Simulation summary

| compound | space group | system | experimental value | theory | result |
|---|---|---|---|---|---|
| tetragonal In5Zr4Mg | P4/mmm, #123 | - | - | r²SCAN | energy above hull (E_hull) 50 meV per atom; atomization energy per atom 4.01 eV per atom; DOS(EF) 0.52 per eV per atom; band-structure Sommerfeld coefficient γ_band 12.4 mJ/(mol K²); crystallographic density Dx 7.26 g/cm³ |
| orthorhombic Co5W | Cmmm, #65 | (001) biaxial strain, ε = +2.4% | - | PBEsol+DMFT | Sommerfeld parameter γ 39.624 mJ/(mol K²) |
| tetragonal AuAg3Sc4 | P4/mmm, #123 | - | - | r²SCAN | energy above hull (E_hull) 26 meV per atom; atomization energy per atom 3.94 eV per atom; DOS(EF) 0.66 per eV per atom; band-structure Sommerfeld coefficient γ_band 12.48 mJ/(mol K²); crystallographic density Dx 7.35 g/cm³; formation energy with SOC -0.430 eV per atom |
| tetragonal MoSc4N4 | P4/nmm, #129 | - | - | PET-OMat, harmonic, at constant volume, on a structure that the potential relaxed and DFT didn't | harmonic vibrational heat capacity at T = 298 K using a machine-learning force field (MLFF) 176.4 J/(mol K) |
| hexagonal GaNi7 | P-6m2, #187 | - | - | r²SCAN | energy above hull (E_hull) 45 meV per atom; atomization energy per atom 4.52 eV per atom; DOS(EF) 1.33 per eV per atom; band-structure Sommerfeld coefficient γ_band 25.04 mJ/(mol K²); crystallographic density Dx 9.22 g/cm³ |
| rhombohedral Ag2Pd15La2 | R-3m, #166 | - | - | r²SCAN | energy above hull (E_hull) 15 meV per atom; atomization energy per atom 4.33 eV per atom; DOS(EF) 0.99 per eV per atom; band-structure Sommerfeld coefficient γ_band 44.3 mJ/(mol K²); crystallographic density Dx 10.53 g/cm³ |
| orthorhombic Nb12Ge3As | Pmmm, #47 | - | - | r²SCAN | energy above hull (E_hull) 56 meV per atom; atomization energy per atom 6.09 eV per atom; DOS(EF) 1.34 per eV per atom; band-structure Sommerfeld coefficient γ_band 50.7 mJ/(mol K²); crystallographic density Dx 8.60 g/cm³ |
| monoclinic BaSe3 | C2/m, #12 | - | BaSe3 (BaS3 type, P-421m): density = 5.52 g/cm³ (X-ray powder diffraction) | r2SCAN+rVV10 | energy above hull (E_hull) 82 meV per atom; atomization energy per atom 3.77 eV per atom; DOS(EF) 0.08 per eV per atom; band-structure Sommerfeld coefficient γ_band 0.76 mJ/(mol K²); crystallographic density Dx 5.38 g/cm³ |
| rhombohedral Ni8MnCa3 | R3m, #160 | - | - | r²SCAN | energy above hull (E_hull) 37 meV per atom; atomization energy per atom 4.00 eV per atom; DOS(EF) 0.63 per eV per atom; band-structure Sommerfeld coefficient γ_band 17.9 mJ/(mol K²); crystallographic density Dx 6.24 g/cm³ |
| tetragonal PtRhLaSb2 | P4/nmm, #129 | - | - | r²SCAN | energy above hull (E_hull) 64 meV per atom; atomization energy per atom 4.98 eV per atom; DOS(EF) 0.41 per eV per atom; band-structure Sommerfeld coefficient γ_band 4.80 mJ/(mol K²); crystallographic density Dx 10.05 g/cm³; formation energy with SOC -0.934 eV per atom |
| monoclinic Co4Mo3NbSi4 | Cm, #8 | - | - | r2SCAN, harmonic | high-to-low edge ratio of the lowest-lying vibrational band gap at the r2SCAN level (1 if no gap opens) 1.05; DFT-r2SCAN zero point energy 48.5 meV per atom; r2SCAN vibrational entropy at 298 K 275 J/(mol K) |
| cubic Ti3Si | Pm-3n, #223 | - | - | PBEsol+DMFT | Sommerfeld parameter γ 16.796 mJ/(mol K²) |